First-principles data

Compound  Symmetry  System  Theory  Remark  Result
C14 TaMn2  -  -  r²SCAN+DMFT at 600 K with a fixed double counting, paramagnetic, with an assumed rate for phonons  -  DMFT-calculated specific electrical resistance at 600 K 84 μΩ-cm
Mn3Co4Ge  R-3m  double counting: fixed, bands: r2scan, kelvin: 600  r²SCAN+DMFT at 600 K with a fixed double counting, paramagnetic, with an assumed rate for phonons  -  DMFT-calculated specific electrical resistance at 600 K 185 μΩ-cm; thermopower S (DMFT, PM phase, 600 K) 10 uV/K
Hf3Co8Ga  R3m  -  r²SCAN+DMFT at 600 K with a fixed double counting, paramagnetic, with an assumed rate for phonons  with mostly assumed scattering  DMFT-calculated specific electrical resistance at 600 K 94 μΩ-cm; S (DMFT, 600 K) -12 uV/K